DFT results

Q: What does SOGGA give for Pb$_4$Hg$_2$Se$_3$Te$_3$ (Cm)?
A: The cell volume is 679.7 Å³, the number of formula units Z is 2 and the volume per atom is 28.32 Å³.

Q: What does DFT (r2SCAN) give for HfWO$_4$ (P-1)?
A: The conventional cell volume (Z = 2) is 138.8 Å³.

Task: estimate the DFT (r2SCAN) result for GdPtGe$_2$ (Immm).
Answer: unit-cell volume 625.6 Å³ and number of formula units Z 8

Q: What does DFT (r2SCAN) give for Co$_3$Ir (I4/mmm)?
A: The unit-cell volume (16 atoms) is 192.2 Å³.

Q: What does MACE-MPA-0 (machine-learned potential) give for YWO4 (C2/c)?
A: The unit cell volume is 304.3 Å³ and the number of atoms in the cell is 24.

Q: What does DFT (PBE) give for Mn$_3$Ga (Pm-3n) (remark: not the ground state)?
A: The volume of the conventional unit cell (8 atoms) is 92.31 Å³ and the volume per atom is 11.54 Å³.

Task: estimate the rev-vdW-DF2 result for Ta$_2$NbRe (Fm-3m).
Answer: cell volume V 270.1 Å³ and number of atoms in the cell 16

Task: estimate the DFT (PBEsol) result for BeHg$_2$SSe$_2$ (Cmc2$_1$).
Answer: volume of the unit cell 549.0 Å³ and number of formula units Z 4

Task: estimate the r2SCAN+D3(BJ) result for PbGeAs$_2$ (R3m).
Answer: conventional cell volume (hexagonal axes, 12 atoms) 362.9 Å³ and volume per atom 30.24 Å³

Task: estimate the BLYP result for HfMoCN (R3m).
Answer: conventional cell volume (hexagonal axes) 139.5 Å³ and number of atoms in the cell 12

Q: What does DFT (r2SCAN) give for KInP$_2$S$_7$ (C2)?
A: The unit cell volume is 565.9 Å³, the number of formula units Z is 2 and the volume per atom is 25.72 Å³.

Task: estimate the MACE-MPA-0 (machine-learned potential) result for TiSiN$_2$O (Cm).
Answer: volume of the conventional unit cell (20 atoms) 264.0 Å³

Task: estimate the DFT (r2SCAN) result for Ca$_2$AuO$_2$I (R-3m).
Answer: cell volume (hexagonal axes) 388.6 Å³, number of atoms in the cell 18 and volume per atom 21.59 Å³

Task: estimate the DFT (r2SCAN) result for Li$_4$Y$_5$Tl$_4$ (I4/m).
Answer: unit cell volume (26 atoms) 654.7 Å³ and volume per atom 25.18 Å³

Task: estimate the DFT (PBEsol) result for BiSbTe3 (C2).
Answer: volume of the conventional unit cell (20 atoms) 642.1 Å³

Task: estimate the DFT-LDA result for PbHgS$_2$ (P3m1).
Answer: volume of the conventional unit cell 113.9 Å³ and number of formula units Z 1